DFT results

InGa2N3 (Cmc21, No. 36), electron carriers
functional: HSE06 + SOC
(S²σ/τ)_max at room temperature: 1.6 ×10¹⁰ W/(m K² s)
(S²σ/τ)_max at T = 600 K: 4.5 ×10¹⁰ W/(m K² s)
(S²σ/τ)_max at T = 900 K: 8.1 ×10¹⁰ W/(m K² s)

Cs4KLiGa2F12 (R-3m, No. 166), p-type conduction
functional: r2SCAN + SOC
remark: The holes are so heavy that they may hop rather than move in bands, which the calculation assumes
(S²σ/τ)_max at room temperature: 2.3 ×10¹⁰ W/(m K² s)
(S²σ/τ)_max at T = 600 K: 2.5 ×10¹⁰ W/(m K² s)
(S²σ/τ)_max at T = 900 K: 2.3 ×10¹⁰ W/(m K² s)

YInS3 (P21/m), electrons
functional: r2SCAN + SOC
highest power factor normalised by the relaxation time at 900 K with a Seebeck coefficient of magnitude no less than 100 microvolts per K: 23 ×10¹⁰ W/(m K² s)

matlockite-type SrBrF (P4/nmm), electrons
functional: r2SCAN + SOC
highest power factor normalised by the relaxation time at room temperature with a Seebeck coefficient of magnitude no less than 100 microvolts per K: 3.4 ×10¹⁰ W/(m K² s)
highest power factor normalised by the relaxation time at 600 K with a Seebeck coefficient of magnitude no less than 100 microvolts per K: 13 ×10¹⁰ W/(m K² s)

MgIn2Te4 (I-4, No. 82), electron carriers
functional: r2SCAN + SOC
(S²σ/τ)_max at room temperature: 9.4 ×10¹⁰ W/(m K² s)
(S²σ/τ)_max at T = 600 K: 32 ×10¹⁰ W/(m K² s)
(S²σ/τ)_max at T = 900 K: 56 ×10¹⁰ W/(m K² s)

ScSnSe3 (Cmc21), holes
functional: HSE06 + SOC
(S²σ/τ)_max at room temperature: 0.050 ×10¹⁰ W/(m K² s)
(S²σ/τ)_max at T = 600 K: 0.15 ×10¹⁰ W/(m K² s)
(S²σ/τ)_max at T = 900 K: 0.19 ×10¹⁰ W/(m K² s)

α-SnS, electron carriers
functional: r2SCAN + SOC
remark: The undoped crystal's own electrons and holes change the coefficient by 10 μV/K or more up to 10¹⁸ per cm³ at 600 K and up to 10¹⁹ at 900 K, and the second set's often at heavier doping and lower temperature too. Those values hang on the gap, and on giving electrons and holes the same relaxation time. r2SCAN usually makes a gap too narrow. HSE06 gives these bands a gap of 0.66 eV
highest power factor normalised by the relaxation time at 600 K with a Seebeck coefficient of magnitude no less than 100 microvolts per K: 9.9 ×10¹⁰ W/(m K² s)
highest power factor normalised by the relaxation time at 900 K with a Seebeck coefficient of magnitude no less than 100 microvolts per K: 21 ×10¹⁰ W/(m K² s)

DyAsO4 (I41/amd, No. 141), electron carriers
functional: r2SCAN + SOC
(S²σ/τ)_max at room temperature: 2.8 ×10¹⁰ W/(m K² s)
(S²σ/τ)_max at T = 600 K: 7.6 ×10¹⁰ W/(m K² s)
(S²σ/τ)_max at T = 900 K: 14 ×10¹⁰ W/(m K² s)

ErAlGe (Cmcm, No. 63), p-type conduction
functional: r2SCAN + SOC
remark: The undoped crystal's own electrons and holes change the coefficient by 10 μV/K or more up to 10²¹ per cm³ at 300 K, up to 10²¹ at 600 K and up to 10²¹ at 900 K, and the second set's often at heavier doping and lower temperature too. Those values hang on the overlap, and on giving electrons and holes the same relaxation time. r2SCAN can close a real gap
(S²σ/τ)_max at room temperature: 1.9 ×10¹⁰ W/(m K² s)
(S²σ/τ)_max at T = 600 K: 4.9 ×10¹⁰ W/(m K² s)
(S²σ/τ)_max at T = 900 K: 7.0 ×10¹⁰ W/(m K² s)

BaSrZnP2 (Cmc21, No. 36), p-type conduction
functional: HSE06 + SOC
(S²σ/τ)_max at room temperature: 9.1 ×10¹⁰ W/(m K² s)
(S²σ/τ)_max at T = 600 K: 25 ×10¹⁰ W/(m K² s)
(S²σ/τ)_max at T = 900 K: 40 ×10¹⁰ W/(m K² s)

La3GaO6 (Cmc21, No. 36), p-type conduction
functional: HSE06 + SOC
(S²σ/τ)_max at room temperature: 8.8 ×10¹⁰ W/(m K² s)
(S²σ/τ)_max at T = 600 K: 12 ×10¹⁰ W/(m K² s)
(S²σ/τ)_max at T = 900 K: 13 ×10¹⁰ W/(m K² s)

In2Te2Se (I41md, No. 109), p-type conduction
functional: r2SCAN + SOC
(S²σ/τ)_max at room temperature: 13 ×10¹⁰ W/(m K² s)
(S²σ/τ)_max at T = 600 K: 35 ×10¹⁰ W/(m K² s)
(S²σ/τ)_max at T = 900 K: 51 ×10¹⁰ W/(m K² s)

Sr3CaSn4O12 (Pm, No. 6), electron carriers
functional: r2SCAN + SOC
(S²σ/τ)_max at room temperature: 2.6 ×10¹⁰ W/(m K² s)
(S²σ/τ)_max at T = 600 K: 7.2 ×10¹⁰ W/(m K² s)
(S²σ/τ)_max at T = 900 K: 13 ×10¹⁰ W/(m K² s)

BaPb (Cmcm, No. 63), electron carriers
functional: HSE06 + SOC
(S²σ/τ)_max at room temperature: 0.57 ×10¹⁰ W/(m K² s)
(S²σ/τ)_max at T = 600 K: 4.3 ×10¹⁰ W/(m K² s)
(S²σ/τ)_max at T = 900 K: 9.5 ×10¹⁰ W/(m K² s)

GaRhF6 (R-3, No. 148), electron carriers
functional: r2SCAN + SOC
(S²σ/τ)_max at room temperature: 20 ×10¹⁰ W/(m K² s)
(S²σ/τ)_max at T = 600 K: 35 ×10¹⁰ W/(m K² s)
(S²σ/τ)_max at T = 900 K: 39 ×10¹⁰ W/(m K² s)

YScO3 (R-3, No. 148), electron carriers
functional: r2SCAN + SOC
(S²σ/τ)_max at room temperature: 25 ×10¹⁰ W/(m K² s)
(S²σ/τ)_max at T = 600 K: 51 ×10¹⁰ W/(m K² s)
(S²σ/τ)_max at T = 900 K: 64 ×10¹⁰ W/(m K² s)